DFT results

Compound & Symmetry & Method & Result \\
\hline
MnGaAl & P42/mmc & r²SCAN & bulk modulus 95 GPa \\
Rb$_2$Sc$_3$F$_{11}$ & P2$_1$/m & r²SCAN & nearest-neighbour bond length d(Sc–F) 1.97 Å; nearest-neighbour bond length d(Rb–F) 2.83 Å \\
YCu$_6$O$_8$ & Fm$\bar{3}$m & r²SCAN & abs. cross section per particle volume (small sphere in water, 400–700 nm) 16 μm²/μm³; abs. cross section per particle volume (small sphere in water, 700–1350 nm) 10 μm²/μm³ \\
HfTi$_5$N$_4$ & C2/m & r²SCAN & V/N 11.8 Å^3/atom \\